1. triclinic MgGaAlTeSe3 [#1]: r2SCAN+rVV10 computed derivative of the smallest direct gap with respect to ln V -3.11 eV, modulus of hydrostatic compression 37.9 GPa
2. TbB3O6 [C2/c]: r2SCAN meta-GGA (remark: 4f levels left out) computed derivative of the smallest direct gap with respect to ln V -5.94 eV, modulus of hydrostatic compression 124 GPa